DFT results

AlGa5In2P8 (P3m1), v_{In}^{×} (site 1 of 2), periodic cell with 48 atoms; DD-r2SCANH; calculated E_LUMO − E_HOMO 0.000 eV; total magnetization of the cell 1 μ_B; maximum site-projected spin moment 0.110 μ_B
ordered Hg0.6Zn0.4Te (Cm), Ga_{Zn}, 1/6 substitution; TM; calculated E_LUMO − E_HOMO 0.000 eV
CaLaAuSn (F-43m); r2SCAN+rVV10; calculated E_LUMO − E_HOMO 0.000 eV
C3HfSi2 (Imm2), La_{Hf}, 1/9 substitution; DFT (r2SCAN); calculated E_LUMO − E_HOMO 0.000 eV
IrLa6O12 (R-3); HISS; calculated E_LUMO − E_HOMO 2.836 eV; maximum site-projected spin moment 1.625 μ_B
simple hexagonal graphite (C), H_{i}^{×}, periodic cell with 72 atoms; hybrid DFT (HSE06); calculated E_LUMO − E_HOMO 0.000 eV; total magnetization of the cell 1 μ_B; maximum site-projected spin moment 0.374 μ_B
Ca2O4Sn (Pbam), Ag_{Ca}, 1/8 substitution; hybrid DFT (HSE06); calculated E_LUMO − E_HOMO 2.038 eV; total magnetization of the cell 1 μ_B; maximum site-projected spin moment 0.472 μ_B
Cl6GeTlV (P312); hybrid DFT (HSE06); calculated E_LUMO − E_HOMO 1.845 eV; maximum site-projected spin moment 1.848 μ_B
α-cristobalite GeO2 (P41212), neutral Ge vacancy, 24-atom cell; optB88-vdW; calculated E_LUMO − E_HOMO 1.192 eV
triclinic CuO4W, Fe_{Cu}, 1/4 substitution; PBEsol+U (remark: not the ground state); calculated E_LUMO − E_HOMO 0.000 eV
In8P2SnAs5 (P2), close pair; r2SCAN+rVV10; calculated E_LUMO − E_HOMO 0.000 eV